First-principles data

We ran r2SCAN+rVV10 on AuNbO4Tl2 (space group P4/mmm, #123) and found that its density is 9.86 g/cm³, its energy above competing phases is 51 meV/atom and its cohesive energy is 4.96 eV/atom.

When O6Os2Ra (space group Fd-3m, #227) is calculated with HSE, the density is 9.10 g/cm³.

When GaLi3O3 (space group P-31m, #162) is calculated with r²SCAN, the density is 3.77 g/cm³, the energy above competing phases is 165 meV/atom and the cohesive energy is 4.27 eV/atom.

We ran r2SCAN+rVV10 on barium selenide (space group Cmcm, #63) and found that its density is 5.38 g/cm³, its energy above competing phases is 115 meV/atom and its cohesive energy is 4.74 eV/atom. Experiment gives BaSe (B1, Fm-3m) a density of 5.02 g/cm³. Experiment gives BaSe (Fm-3m) a cohesive energy of 186 kcal/mol (six-coordinate structure).

We ran r²SCAN on CuMo3S3 (space group P63/mmc, #194) and found that its density is 5.08 g/cm³, its energy above competing phases is 94 meV/atom and its cohesive energy is 4.77 eV/atom.

We ran r2SCAN+rVV10 on SrPbO2 (space group Cm) and found that its density is 7.84 g/cm³ and its cohesive energy is 4.75 eV/atom.

When CoLi2NiO4 (space group P2/m, #10) is calculated with r²SCAN, the density is 4.99 g/cm³, the energy above competing phases is 2 meV/atom, the cohesive energy is 4.64 eV/atom and the states at Fermi level is 0.07 per eV per atom.

We ran r²SCAN on nitrogen dioxide (space group R3m, #160) and found that its density is 1.93 g/cm³, its energy above competing phases is 109 meV/atom and its cohesive energy is 3.56 eV/atom. When NO2 (solid, Im-3) is measured, the density is 1.979 g/cm³ (78 K).

We ran r2SCAN+rVV10 on Rb3FeS3 (space group P21/c) and found that its density is 3.28 g/cm³, its energy above competing phases is -22 meV/atom and its cohesive energy is 3.57 eV/atom.

We ran GGA-PBE on ordered Rb0.5Li0.5Ir2B2 (space group P4/mmm, #123) and found that its density is 9.68 g/cm³, its energy above competing phases is 3 meV/atom, its cohesive energy is 5.95 eV/atom and its states at Fermi level is 0.13 per eV per atom.

When Cu2LiNbS4 (space group P-42m, #111) is calculated with r²SCAN, the density is 3.24 g/cm³, the energy above competing phases is 13 meV/atom and the cohesive energy is 4.37 eV/atom.

We ran r²SCAN on BaC2O6Pb (space group Pm, #6) and found that its density is 5.19 g/cm³, its energy above competing phases is 27 meV/atom and its cohesive energy is 5.66 eV/atom.